Compound, Symmetry, Case, Functional, Result
ilmenite-type MgSnO3, R-3, "Li on Mg's site, in the growth that favours it most", r²SCAN with HSE06 band edges, defect formation enthalpy with the Fermi energy at midgap 1.18 eV
CdHgZn2Te2Se2, P2, -, HSE, average distance d_avg from Se to the 4 nearest atoms 2.605 angstrom; average distance d_avg from Te to the 4 nearest atoms 2.724 angstrom
Na2CuP2O7, C2/c, -, r²SCAN, shortest P–O distance 1.50 angstrom; shortest Cu–O distance 1.91 angstrom; shortest Na–O distance 2.30 angstrom
silicon carbide (110) [F-43m] on lanthanum yttrium oxide (001), -, -, r²SCAN+rVV10 with HSE06 band edges, valence-band offset (SiC minus LaYO3) 1.87 eV; conduction-band offset (SiC minus LaYO3) -2.26 eV